Calculations on Zr diffusing interstitially in In$_{2}$O$_{3}$ (indium sesquioxide) in Ia-3 (bixbyite, +4 charge state) with HSE06 (remark: In r2SCAN a form with the displaced host atom further from the guest, or the host further rearranged, lies up to 0.8 eV below the lowest compact form; The lowest form's or the saddle's largest moves, in the smaller cell and then in HSE06, add up to over 0.8 Å, so HSE06's value is less sure) yield a migration barrier for 3D diffusion of 1.58 eV. Calculations on InMnLa₂Se₅ in Cmc2₁ with r²SCAN+rVV10 yield a N_5d(E$_{F}$) of La in states/(eV·La atom) of 0.022, a N_4f(E$_{F}$) of La in states/(eV·La atom) of 0.007, a N_3d(E$_{F}$) of Mn in states/(eV·Mn atom) of 0.038, a N_5s(E$_{F}$) of In in states/(eV·In atom) of 0.088, a N_5p(E$_{F}$) of In in states/(eV·In atom) of 0.017 and a N_4p(E$_{F}$) of Se in states/(eV·Se atom) of 0.027. With HSE06, we obtain for Ni$_{4}$TiGeO$_{8}$ in R3m a calculated E$_{gap}$ of 3.0 eV. With r²SCAN, we obtain for NiPSe in Pmn2$_{1}$ a CIE L* of 75, a CIE 1976 a* coordinate of -3, a CIE 1976 b* coordinate of -3 and a colour coordinate C* (CIELAB) of 4.